Simulation summary

## CuAs (space group P63/mmc)
DFT-r2SCAN results
width of the photon-energy range with hyperbolic dispersion: 0.00 eV
mean ε2 over 800–2500 nm (interband only, no Drude term): 46

## PtZnGa (space group P4/nmm)
DFT-r2SCAN results
width of the photon-energy range with hyperbolic dispersion: 0.00 eV
mean ε2 over 800–2500 nm (interband only, no Drude term): 32

## Rh2SnSi (space group Pmmn)
DFT-r2SCAN results
width of the photon-energy range with hyperbolic dispersion: 0.00 eV
mean ε2 over 800–2500 nm (interband only, no Drude term): 19

## ordered SrNi2Sn1.5Ge0.5 (space group P-4m2, no. 115)
DFT-r2SCAN results
width of the photon-energy range with hyperbolic dispersion: 0.00 eV
mean ε2 over 800–2500 nm (interband only, no Drude term): 38

## LaRuIr2Al4 (space group R-3m, no. 166)
DFT-r2SCAN results
width of the photon-energy range with hyperbolic dispersion: 0.00 eV
mean ε2 over 800–2500 nm (interband only, no Drude term): 29

## Mg2Rh4Pt2B (space group I4/mmm)
DFT-r2SCAN results
width of the photon-energy range with hyperbolic dispersion: 0.00 eV
mean ε2 over 800–2500 nm (interband only, no Drude term): 55

## YIrZn (space group P-62m, no. 189)
DFT-r2SCAN results
width of the photon-energy range with hyperbolic dispersion: 0.00 eV
mean ε2 over 800–2500 nm (interband only, no Drude term): 40

## La5PdAu2 (space group Pbam, no. 55)
DFT-r2SCAN results
width of the photon-energy range with hyperbolic dispersion: 0.00 eV
mean ε2 over 800–2500 nm (interband only, no Drude term): 49

## BaAuZnGa2 (space group I-4m2, no. 119)
DFT-r2SCAN results
width of the photon-energy range with hyperbolic dispersion: 0.00 eV
mean ε2 over 800–2500 nm (interband only, no Drude term): 29

## Zr3Ti3GeSi2 (space group P-62m, no. 189)
DFT-r2SCAN results
width of the photon-energy range with hyperbolic dispersion: 0.00 eV
mean ε2 over 800–2500 nm (interband only, no Drude term): 33

## Y4ZnAl3 (space group P4/mmm, no. 123)
DFT-r2SCAN results
width of the photon-energy range with hyperbolic dispersion: 0.00 eV
mean ε2 over 800–2500 nm (interband only, no Drude term): 20

## ordered Mg2Ga0.5Al0.5 (space group Amm2, no. 38)
DFT-r2SCAN results
width of the photon-energy range with hyperbolic dispersion: 0.00 eV
mean ε2 over 800–2500 nm (interband only, no Drude term): 61

## La2MgPd4Ga3 (space group P-4m2, no. 115)
DFT-r2SCAN results
width of the photon-energy range with hyperbolic dispersion: 0.00 eV
mean ε2 over 800–2500 nm (interband only, no Drude term): 37

## Zr4GaC2Sb (space group P-6m2)
DFT-r2SCAN results
width of the photon-energy range with hyperbolic dispersion: 0.00 eV
mean ε2 over 800–2500 nm (interband only, no Drude term): 38

## Y3Co3Si7 (space group Amm2, no. 38)
DFT-r2SCAN results
width of the photon-energy range with hyperbolic dispersion: 0.00 eV
mean ε2 over 800–2500 nm (interband only, no Drude term): 33

## PdCuSn2 (space group P-3m1, no. 164)
DFT-r2SCAN results
width of the photon-energy range with hyperbolic dispersion: 0.00 eV
mean ε2 over 800–2500 nm (interband only, no Drude term): 34

## LaRh2Pd3 (space group Cmmm, no. 65)
DFT-r2SCAN results
width of the photon-energy range with hyperbolic dispersion: 0.00 eV
mean ε2 over 800–2500 nm (interband only, no Drude term): 41

## Y2Al3Si (space group Pmm2)
DFT-r2SCAN results
width of the photon-energy range with hyperbolic dispersion: 0.00 eV
mean ε2 over 800–2500 nm (interband only, no Drude term): 21

## SrCuIn4 (space group Cmcm, no. 63)
DFT-r2SCAN results
width of the photon-energy range with hyperbolic dispersion: 0.00 eV
mean ε2 over 800–2500 nm (interband only, no Drude term): 60

## U2Co2In (space group P4/mbm, no. 127)
DFT-r2SCAN results
width of the photon-energy range with hyperbolic dispersion: 0.00 eV
mean ε2 over 800–2500 nm (interband only, no Drude term): 46

## HfCuGaGe (space group P4/nmm, no. 129)
DFT-r2SCAN results
width of the photon-energy range with hyperbolic dispersion: 0.00 eV
mean ε2 over 800–2500 nm (interband only, no Drude term): 32

## Sc6Cu5Ga (space group Cmmm)
DFT-r2SCAN results
width of the photon-energy range with hyperbolic dispersion: 0.00 eV
mean ε2 over 800–2500 nm (interband only, no Drude term): 22

## CaMg14Zr (space group P-6m2)
DFT-r2SCAN results
width of the photon-energy range with hyperbolic dispersion: 0.00 eV
mean ε2 over 800–2500 nm (interband only, no Drude term): 62

## La3NiSn7 (space group Amm2)
DFT-r2SCAN results
width of the photon-energy range with hyperbolic dispersion: 0.00 eV
mean ε2 over 800–2500 nm (interband only, no Drude term): 43